First-principles data

r²SCAN run on Y3SnC (Pm-3m) finished: ħω_max = 63 meV
r²SCAN run on FeB-type zirconium monogermanide, biaxially strained by -0.75% in the (001) plane finished: volume = 18.6 A^3/atom
r²SCAN run on SrScPt2Ga (I-4m2) finished: volume = 21.2 A^3/atom
r²SCAN run on Ag6InGa5 (C2/m) finished: volume = 17.7 A^3/atom
r²SCAN run on Ca2PdSn3 (Cm) finished: elastic constant C46 = 0.2 GPa
a model fitted to full electron-phonon transport (PBEsol, on bands fitted to HSE06's) run on InGaAl2O6 (C2/c) (remark: not converged) finished: optimal orientation-averaged p-type S²σ from a model fitted to full e-ph matrix elements = 2.0 μW/(cm K²)
r²SCAN run on CmCd3P3 (P6_3/mmc) finished: electron effective mass m_n* (density of states) = 2.0 m₀, effective conduction band density of states (300 K) = 7.2e+19 cm^-3, separation between the lowest conduction band and the next one of the same spin = 0.00 eV, hole mass = 0.50 m₀, effective hole mass for density of states calculations = 0.80 m₀, effective density of states in the valence band at 300 K = 1.8e+19 cm^-3
r2SCAN+rVV10 run on barium diselenide (C2/m) finished: electron effective mass m_n* (density of states) = 1.5 m₀, effective conduction band density of states (300 K) = 4.6e+19 cm^-3, energy offset of the second conduction band from the first = 0.98 eV, hole mass = 0.31 m₀, effective hole mass for density of states calculations = 0.96 m₀, effective density of states in the valence band at 300 K = 2.4e+19 cm^-3
r2SCAN+rVV10 run on Rh2Se (Cmcm) finished: elastic constant C44 = 18.1 GPa, elastic constant C55 = 114 GPa, elastic constant C66 = 20.1 GPa
r²SCAN run on Zr3RuIr2Ga3 (P-62m) (remark: metallic, and in good metals electrons carry most of the heat) finished: bulk/shear modulus ratio = 2.37, compressional wave velocity = 5.11 km/s, transverse acoustic velocity = 2.65 km/s, mean acoustic wave velocity = 2.97 km/s, θ_Debye = 344 K, lower limit of lattice thermal conductivity = 0.88 W m⁻¹ K⁻¹
r2SCAN+rVV10 run on BiInTe (P3m1), (01-14) face finished: surface energy per unit area = 0.49 J m-2
r2SCAN+rVV10 run on amorphous C53H40Si7 at 1.927 g/cm³ (remark: a learned potential made the glass; this method failed its lab check; its conductivities tend to be low) finished: 600 K thermal conductivity by the Allen-Feldman (AF) method = 1.11 W m⁻¹ K⁻¹
r²SCAN run on Y2Mg7 (Cmcm) finished: interband ε_2 at 3 eV = 8.9, interband ε_2 at 5 eV = 3.5
PBEsol run on RuTi2O6 (P312), +1.5% biaxial strain in the (0001) plane finished: volume = 10.3 A^3/atom
r2SCAN + spin-orbit coupling run on AgScSnS4 (Imma), p-type carriers (remark: The undoped crystal's own electrons and holes change the coefficient by 10 μV/K or more up to 10¹⁹ per cm³ at 600 K and up to 10²⁰ at 900 K, and the second set's often at heavier doping and lower temperature too. Those values, of which some even have their sign reversed, hang on the gap, and on giving electrons and holes the same relaxation time. r2SCAN usually makes a gap too narrow. HSE06 gives these bands a gap of 0.92 eV) finished: absolute Seebeck coefficient S(T = 900 K) at doping level N = 1e+18 cm⁻³ = -90 μV K⁻¹, absolute Seebeck coefficient S(T = 900 K) at doping level N = 1e+19 cm⁻³ = 65 μV K⁻¹, absolute Seebeck coefficient S(T = 900 K) at doping level N = 1e+20 cm⁻³ = 321 μV K⁻¹, absolute Seebeck coefficient S(T = 900 K) at doping level N = 1e+21 cm⁻³ = 159 μV K⁻¹
r2SCAN+D3 run on amorphous Si18Sb16Te52.1Se13.9 (remark: a learned potential made the glass) finished: formation energy = -0.061 eV per atom